## Ti2GeN (P63/mmc)
optB88-vdW results
unit cell volume: 104.6 Å³
number of formula units Z: 2

## hcp Ta
LDA results
cell volume: 35.13 Å³
number of atoms in the cell: 2

## rhombohedral Zn2Cd3S4Te (R3m)
PET-MAD-S 1.6 (machine-learned potential) results
unit-cell volume (hexagonal axes): 741.7 Å³
number of formula units Z: 3
volume per atom: 24.72 Å³

## triclinic Hf7N8 (P-1)
r²SCAN results
conventional cell volume (Z = 1): 182.1 Å³
volume per atom: 12.14 Å³

## anticotunnite Mg2Ge
r²SCAN results
conventional cell volume (Z = 4): 239.3 Å³

## UAs2 (P4/nmm)
r²SCAN results
cell volume (6 atoms): 131.5 Å³

## trigonal PtK2F6 (P-3m1)
PET-MAD-S 1.6 (machine-learned potential) results
unit cell volume: 131.6 Å³
number of formula units Z: 1
volume per atom: 14.62 Å³

## orthorhombic Mo3WNb (Cmcm)
GAM results
unit-cell volume: 323.7 Å³
number of formula units Z: 4

## monoclinic TiZr2HfO8 (Cm)
r²SCAN results
volume of the unit cell: 324.3 Å³
number of atoms in the cell: 24
volume per atom: 13.51 Å³

## gamma′-Ni3Al (Pm-3m)
OFR2 results
unit cell volume (4 atoms): 43.60 Å³
volume per atom: 10.90 Å³

## cubic SrB6 (Pm-3m)
optB86b-vdW results
unit cell volume (7 atoms): 73.43 Å³

## rhombohedral ZnHgSn2S4 (R3m)
r²SCAN results
volume of the unit cell (hexagonal axes, 24 atoms): 670.5 Å³

## Pd3Ni2AgIn2 (R3m)
HSE06 results
unit cell volume (hexagonal axes, Z = 3): 368.7 Å³

## rhombohedral Pd12Co3Ti3Sc2 (R-3m)
r²SCAN results
conventional cell volume (hexagonal axes, Z = 3): 877.2 Å³

## cubic BeO2 (Pa-3)
ωB97X results
unit cell volume: 80.09 Å³
number of formula units Z: 4
volume per atom: 6.674 Å³

## Pd2PtBi6 (P-31m)
r2SCAN+rVV10 results
volume of the conventional unit cell: 239.4 Å³
number of atoms in the cell: 9

## cubic TlI
r2SCAN-L results
unit-cell volume: 77.10 Å³
number of formula units Z: 1
volume per atom: 38.55 Å³

## orthorhombic Os2B3C (Pmn2_1)
PET-OMat-S (machine-learned potential) results
unit cell volume: 109.9 Å³
number of atoms in the cell: 12

## monoclinic Sc3LuH4O4Se4 (Cm)
MACE-MPA-0+D3(BJ) (machine-learned potential) results
unit cell volume (32 atoms): 457.1 Å³
volume per atom: 14.28 Å³

## trigonal Pb5Ge11 (P3m1)
r²SCAN results
unit-cell volume (Z = 1): 452.3 Å³

## trigonal HfCs2F6 (P-3m1)
PET-MAD-S 1.6 (machine-learned potential) results
conventional cell volume (9 atoms): 174.1 Å³
volume per atom: 19.34 Å³

## B1 BaTe
SevenNet-0 (machine-learned potential) results
unit-cell volume (8 atoms): 354.2 Å³

## monoclinic SnSi4Ge2C (Pm)
r²SCAN results
unit cell volume: 156.0 Å³
number of atoms in the cell: 8
volume per atom: 19.49 Å³

## CaGeP2S6 (P21)
r2SCAN+rVV10 results
cell volume V (Z = 2): 438.0 Å³
volume per atom: 21.90 Å³

## monoclinic NbTa3O8 (P2/m)
PET-OMat-S (machine-learned potential) results
unit cell volume: 144.9 Å³
number of formula units Z: 1

## monoclinic AuSrO2 (C2/m)
PBEsol results
cell volume V: 248.0 Å³
number of formula units Z: 4

## tetragonal ZnCu2I4 (I-42m)
SCAN+rVV10 results
conventional cell volume (14 atoms): 423.7 Å³

## orthorhombic SnAg2STe2 (Cmc2_1)
PET-OMat-S (machine-learned potential) results
unit cell volume (Z = 4): 742.3 Å³
volume per atom: 30.93 Å³

## orthorhombic Ti3NbO8 (C222)
SevenNet-0 (machine-learned potential) results
volume of the unit cell (24 atoms): 293.1 Å³
volume per atom: 12.21 Å³

## orthorhombic Zn4AuCu8 (Pmm2)
r²SCAN results
unit cell volume: 167.3 Å³
number of formula units Z: 1
volume per atom: 12.87 Å³

## monoclinic Sn6SSe2Te3 (C2/m)
PET-OMat-S (machine-learned potential) results
cell volume (24 atoms): 713.0 Å³

## monoclinic Al2Ga3As3P2 (Cm)
MACE-MPA-0 (machine-learned potential) results
volume of the unit cell: 447.8 Å³
number of atoms in the cell: 20